Ta2WN3 (R32) by MACE-MPA-0 (machine-learned potential) → unit-cell volume (hexagonal axes, 18 atoms) 188.9 Å³, volume per atom 10.49 Å³
ZrInSi2 (P4/mmm) by LAK → unit-cell volume (Z = 1) 74.80 Å³
Fe3Zn2 (I4/mmm) by DFT-r2SCAN → unit-cell volume 125.8 Å³, number of atoms in the cell 10
ordered SrSi0.25Ge0.75 (Cm) by DFT-PBEsol → unit-cell volume 441.5 Å³, number of atoms in the cell 16
Ti3InN4 (Pm-3m) by DFT-PBE → unit-cell volume (8 atoms) 84.29 Å³
Na3PO3S (R3c) by r2SCAN+rVV10 → unit-cell volume (hexagonal axes) 701.8 Å³, number of atoms in the cell 48
Ru2RhNiAl4 (P4mm) by DFT-PBEsol → unit-cell volume (Z = 1) 102.7 Å³
TaNbC2 (P-6) by DFT-PBEsol → unit-cell volume 143.1 Å³, number of formula units Z 3, volume per atom 11.93 Å³